tetragonal NdMgSi2 (space group I41/amd, #141)
functional: r2SCAN meta-GGA
modulus of rigidity: 57.1 GPa
elastic modulus: 138 GPa
Poisson coefficient: 0.21
theoretical density: 4.48 g/cm³
bulk modulus (K): 77.9 GPa
elastic anisotropy index Aᵁ: 0.07